First-principles data

We ran PBEsol on Cs4Sn3PbSb4 (P3m1) (remark: doubtful) and found that its static dielectric constant ε0 is 17.3.

We ran r2SCAN on tetragonal Ca2InGe2 (P4/mbm) and found that its elastic modulus c11 is 85.4 GPa, its elastic modulus c12 is 41.7 GPa, its elastic modulus c13 is 26.6 GPa, its elastic modulus c33 is 105 GPa, its elastic modulus c44 is 43.8 GPa and its elastic modulus c66 is 44.4 GPa.

We ran r²SCAN+rVV10 on mu-W6Fe7 and found that its largest atomic magnetic moment is 2.60 μB, its saturation magnetization is 0.00 T, its absolute value of the spin polarization at EF is 0.00 % and its ferromagnetic stabilization energy relative to the lowest competing magnetic order is -10.5 meV per magnetic atom.

We ran r2SCAN on Pd2Si (Immm) and found that its λep is 0.335 and its electron mean free path λ (300 K) is 12.46 nm.

When the (001) surface of Zr5N4 (I4/m) is calculated with r2SCAN, the surface formation energy is 1.55 J/m².

When the point defect Zn_Ge in kesterite Ag2ZnGeSe4 (growth conditions giving the lowest defect formation energy) is calculated with r²SCAN with HSE06 band edges (remark: further charges may be stable), the E_f(q = -2, EF = E_VBM) is 2.56 eV.

We ran PBEsol on a (101)-oriented tetragonal Pu2Pd2In surface (P4/mbm) (film 3.5 angstroms in thickness) (remark: not the ground state) and found that its work function φ is 3.05 eV.

When the (110) surface of K2NbCl2Br4 (C2/m) (11.7 Å film) is calculated with SCAN+rVV10, the work function φ is 4.34 eV.

We ran r2SCAN on orthorhombic silver thiophosphate (Pmn21) and found that its electron Fröhlich parameter αe is 0.586, its polaron binding energy E_pol (electron) is 15 meV, its polaron-renormalized electron effective mass is 0.27 m_0, its hole polaron coupling constant (Froehlich alpha) is 1.21, its binding energy of the hole polaron is 31 meV and its m* (hole polaron) is 1.2 m_0.

When BaNiCuP2 (I-4m2) is calculated with r2SCAN, the bulk elastic modulus is 74 GPa.

We ran r2SCAN on orthorhombic ZrSnO4 (Cmmm) and found that its G is 97.9 GPa, its elastic modulus (E) is 254 GPa, its Poisson coefficient is 0.30, its crystallographic density Dx is 6.06 g/cm3, its bulk modulus is 205 GPa and its Ranganathan–Ostoja-Starzewski anisotropy index is 1.8.

We ran r²SCAN with spin–orbit coupling on orthorhombic Ba3SrSi2 (Pmc21) (remark: The undoped crystal's own electrons and holes change the coefficient by 10 μV/K or more up to 10¹⁹ per cm³ at 600 K and up to 10²⁰ at 900 K, and the second set's often at heavier doping and lower temperature too. Those values, of which some even have their sign reversed, hang on the gap, and on giving electrons and holes the same relaxation time. r2SCAN usually makes a gap too narrow. HSE06 gives these bands a gap of 0.60 eV) and found that its carrier concentration n = p in the undoped material at 300 K is 5.5e+15 per cm³, its carrier concentration n = p in the undoped material at 600 K is 1.1e+18 per cm³ and its carrier concentration n = p in the undoped material at 900 K is 1.1e+19 per cm³.